DFT results

BaBiO2Cl (Cmcm) was studied in r²SCAN, quasi-harmonic to first order, at constant pressure, where its CP (r²SCAN, T = 300 K) equals 113.5 J/(mol K). Within r²SCAN, quasi-harmonic to first order, at constant pressure, with the electrons' part, if any, NbBeB (I4_1md, #109) is found to have a CP (r²SCAN, T = 300 K) of 48.9 J/(mol K). TaRe (Pm-3m, #221) was studied in r²SCAN, quasi-harmonic to first order, at constant pressure, where its CP (r²SCAN, T = 300 K) equals 48.0 J/(mol K). Within r²SCAN, quasi-harmonic to first order, at constant pressure, with the electrons' part, if any, NdTbO3 (P3m1, #156) is found to have a CP (r²SCAN, T = 300 K) of 105.5 J/(mol K). BaNi2P4 (Immm) was studied in r²SCAN, quasi-harmonic to first order, at constant pressure, with the electrons' part, if any, where its CP (r²SCAN, T = 300 K) equals 157.5 J/(mol K). KCuTe (P6_3/mmc, #194) was studied in r²SCAN+rVV10, quasi-harmonic to first order, at constant pressure, with the electrons' part, if any, where its CP (r²SCAN, T = 300 K) equals 74.4 J/(mol K). Fe3PtN (Pm-3m, #221) was studied in r²SCAN+rVV10, quasi-harmonic to first order, at constant pressure, with the electrons' part, if any, where its CP (r²SCAN, T = 300 K) equals 113.5 J/(mol K). Within r²SCAN, quasi-harmonic to first order, at constant pressure, with the electrons' part, if any, Cu2Si3P5 (Imm2, #44) is found to have a CP (r²SCAN, T = 300 K) of 209 J/(mol K). Ho2CrO6 (I4_1/acd, #142) was studied in r²SCAN, quasi-harmonic to first order, at constant pressure, with the electrons' part, if any, where its CP (r²SCAN, T = 300 K) equals 172.8 J/(mol K). Within r²SCAN, quasi-harmonic to first order, at constant pressure, with the electrons' part, if any, Zr5Ir3N (P63/mcm) is found to have a CP (r²SCAN, T = 300 K) of 217.8 J/(mol K). Within r²SCAN, quasi-harmonic to first order, at constant pressure, Al3VO7 (R3m, #160) is found to have a CP (r²SCAN, T = 300 K) of 185 J/(mol K). melilite-type Ca2BeSi2O7 was studied in r²SCAN, quasi-harmonic to first order, at constant pressure, with the electrons' part, if any, where its CP (r²SCAN, T = 300 K) equals 198 J/(mol K).